Simulation summary

Ti4Nb3C2N5 in R-3m by r2SCAN => volume of the conventional unit cell (hexagonal axes) 428.0 Å³, number of formula units Z 3
Ba4Be3SiO6N2 in C2/m by r2SCAN+rVV10 => volume of the conventional unit cell 870.4 Å³, number of atoms in the cell 64